DFT results

crystal & symmetry & system & functional & band gap by G0W0 from HSE06 [eV] & least direct gap within one spin by G0W0 from HSE06 [eV] & splitting of the conduction edge between the spins by G0W0 from HSE06 [eV] & splitting of the valence edge between the spins by G0W0 from HSE06 [eV] \\
\hline
Cd3 Cu1 O4 & C2/m & start: HSE06 & G0W0 from HSE06 & 1.83 & 1.83 & 0.00 & 0.00 \\